Computed values

TiTaFe2 (Fm-3m)
functional: EAM (force field)
unit-cell volume (16 atoms): 220.7 Å³

TbRhSb (Pnma)
functional: r2SCAN
unit-cell volume (12 atoms): 255.0 Å³

Li₆SbTe₂ (P-3m1)
functional: r²SCAN+D4
unit-cell volume (9 atoms): 204.5 Å³
volume per atom: 22.72 Å³

Ba₂ZrTiSe₆ (Fm-3m)
functional: MACE-MPA-0 (machine-learned potential)
unit-cell volume: 1105 Å³
number of formula units Z: 4
volume per atom: 27.63 Å³

Pt₆PbSb (P4/mmm)
functional: RPBE
unit-cell volume (8 atoms): 142.2 Å³

YMoO₃ (Pnma)
functional: HSE06+D3
unit-cell volume (20 atoms): 235.6 Å³

GaAlSb₂ (P-4m2)
functional: PBE+D3
unit-cell volume: 117.8 Å³
number of atoms in the cell: 4

CoMg₄O₅ (Immm)
functional: PBE
unit-cell volume: 191.2 Å³
number of atoms in the cell: 20

NpB₃ (R-3m)
functional: PBE
unit-cell volume (hexagonal axes): 416.9 Å³
number of formula units Z: 9

CsKTi₂O₁₂I₂ (C2)
functional: HSE06
unit-cell volume: 597.1 Å³
number of formula units Z: 2

ZrSiC₂ (Pmc2₁)
functional: PBEsol
unit-cell volume: 101.8 Å³
number of atoms in the cell: 8

Nb₂CuAg₃ (P-6m2)
functional: HSE06
unit-cell volume: 98.12 Å³
number of formula units Z: 1

Ag₂GeSiTe₄ (C2)
functional: PBEsol
unit-cell volume: 496.8 Å³
number of formula units Z: 2

Hf₃Rh₃Ni₂B (P-62m)
functional: r2SCAN
unit-cell volume: 127.1 Å³
number of formula units Z: 1

SrCu₂Ga (R-3m)
functional: r²SCAN+rVV10
unit-cell volume (hexagonal axes): 245.0 Å³
number of atoms in the cell: 12

KBa3US6 (R-3c)
functional: r²SCAN+rVV10
unit-cell volume (hexagonal axes): 1909 Å³
number of formula units Z: 6

Lu2ZnIn (P4/mmm)
functional: PET-OMAD-S (machine-learned potential)
unit-cell volume: 88.53 Å³
number of formula units Z: 1

tetragonal SrZrO3 (I4/mcm)
functional: PBEsol
unit-cell volume (20 atoms): 279.2 Å³
volume per atom: 13.96 Å³

ferroelectric orthorhombic HfO₂
functional: CHGNet 0.3.0 (machine-learned potential)
unit-cell volume (Z = 4): 135.7 Å³

Ga2Al2PAs3 (R3m)
functional: r2SCAN
unit-cell volume (hexagonal axes, 24 atoms): 532.4 Å³

V₄Mn₃Ru (Pmmm)
functional: PBEsol
unit-cell volume: 95.00 Å³
number of formula units Z: 1

SrMgSi (Pnma)
functional: r2SCAN
unit-cell volume: 303.4 Å³
number of atoms in the cell: 12

Mg₂AuNi (P4/mmm)
functional: PBEsol
unit-cell volume (Z = 1): 61.95 Å³
volume per atom: 15.49 Å³

Pt₃GeSe₅ (Cm)
functional: r²SCAN+rVV10
unit-cell volume (18 atoms): 360.4 Å³